Calculated properties

rhombohedral ordered Hg0.5Cd0.5O (space group R-3m, no. 166) / r2SCAN + SOC (remark: The undoped crystal's own electrons and holes change the coefficient by 10 μV/K or more up to 10¹⁹ per cm³ at 900 K, and the second set's often at heavier doping and lower temperature too. Those values hang on the gap, and on giving electrons and holes the same relaxation time. r2SCAN usually makes a gap too narrow. HSE06 gives these bands a gap of 1.96 eV) / undoped Seebeck coefficient with scattering by density of states (600 K) -772 μV/K / undoped Seebeck coefficient with scattering by density of states (900 K) -509 μV/K